Compound  Symmetry  Case  Theory  Remark  Result
Ni8P2S  C2/m  -  DFT-r2SCAN  -  avg. Bader vol. (Ni) 10.3 Å3; avg. Bader vol. (P) 12.0 Å3; avg. Bader vol. (S) 13.9 Å3
NaSrAs  F-43m  -  DFT-r2SCAN  -  unit-cell parameter a 7.199 angstrom; mass per unit volume 3.303 g/cm^3; average nearest-neighbor distance ⟨dNN⟩ 3.117 angstrom
Pt2S3Te  P3m1  -1.5% biaxial strain in the (0001) plane  r²SCAN+D3(BJ)  without LO-TO splitting  top zone-centre optical mode 338 cm^-1
tetragonal Sr4CaTe5  I4/mmm  -  r²SCAN+SOC  -  a-axis Seebeck coefficient αa (undoped, T = 900 K) -313 μV/K
hexagonal Pt2Zn3In2  P63/mmc  -  DFT-r2SCAN  -  avg. Bader vol. (Pt) 23.6 Å3; avg. Bader vol. (Zn) 13.8 Å3; avg. Bader vol. (In) 19.0 Å3
amorphous Si67Al33 oxynitride with 37% N  -  -  r²SCAN+rVV10  a learned potential made the glass  optical relative permittivity ε_opt 3.05; total static dielectric constant 7.09
triclinic C10H5ClO3  P-1  -  r²SCAN+rVV10  -  shear modulus 6.8 GPa; Young's modulus (Y) 17.7 GPa; ν 0.30; mass per unit volume 1.74 g/cm^3; B 14.0 GPa; universal elastic anisotropy index 3.0
tetragonal ScMg4Au5  P4/mmm  -  DFT-r2SCAN  metallic, and in good metals electrons carry most of the heat  bulk-to-shear modulus ratio 2.53; longitudinal acoustic velocity 3.71 km/s; shear sound velocity 1.89 km/s; mean sound velocity vm 2.12 km/s; θD 241 K; lower limit of lattice thermal conductivity 0.61 W/(m·K)